Simulation summary

With hybrid DFT (HSE06), we obtain for orthorhombic PuAgCsS3 in Cmcm a calculated smallest direct band-gap energy Eg,dir of 1.51 eV.
Calculations on rock-salt scandium monophosphide with DFT (r2SCAN) yield an electron–phonon mass-enhancement parameter λ of 0.11, a relative contribution of the three lowest phonon branches to λ of 18 %, a superconducting critical temperature Tc of 0.00 K, a Tc (anisotropic) of 0.00 K, an electronic heat capacity coefficient renormalised by electron-phonon coupling of 0.53 mJ/(K² mol of formula units) and a density of states at the Fermi level for both spins of 0.10 per eV per atom.
Calculations on conduction-band electrons in rhombohedral Sc2(SO4)3 (scandium sulphate) in R-3c with r2SCAN+SOC (remark: The electrons are so heavy that they may hop rather than move in bands, which the calculation assumes) yield a maximum PF/τ at 300 K of 4.0 ×10¹⁰ W/(m K² s), a maximum PF/τ at 600 K of 5.9 ×10¹⁰ W/(m K² s) and a maximum PF/τ at 900 K of 6.3 ×10¹⁰ W/(m K² s).
Calculations on hexagonal SrZnOS (strontium zinc oxysulfide) in P63mc (at T = 300 K) with DFT (r2SCAN) yield a wavenumber below which vibrational modes carry 50% of the heat current of 59 cm⁻¹ and a wavenumber below which vibrational modes carry 90% of the heat current of 144 cm⁻¹.
Calculations on tetragonal Rh3Si in P4/mmm with DFT (r2SCAN) (remark: doubtful) yield a directionally averaged bare plasma frequency of 5.846 eV, a Drude plasma frequency for light polarized in the basal plane of 6.213 eV, a Drude ħω_p (c-axis component) of 5.034 eV, a mean ρ0 × λ over crystal directions of 7.962 10⁻¹⁶ Ω m², a basal-plane ρλ of 7.345 10⁻¹⁶ Ω m² and a ρ × λ parallel to the c axis of 9.570 10⁻¹⁶ Ω m².
With DFT (r2SCAN), we obtain for tetragonal ZnZrSc in I4mm a C_abs/V of a small sphere in water (400–700 nm) of 16 μm²/μm³ and a C_abs/V of a small sphere in water (700–1350 nm) of 5.5 μm²/μm³.
Calculations on a (10-11)-oriented rhombohedral CoFe2Mn2 surface in R-3m (8.4 Å thin film) with DFT-PBEsol (remark: doubtful) yield an average nearest-neighbor distance of 2.370 Å, a slab thickness between the outermost nuclei of 7.995 Å and a minimum distance between any two atoms of 2.329 Å.
Calculations on tetragonal ordered Ba0.8Sr0.2Zn in P4/mmm with DFT (r2SCAN) yield a real relative permittivity (n² − k²) at 633 nm of -4.9 and an imaginary part of the dielectric constant at a wavelength of 633 nm of 12.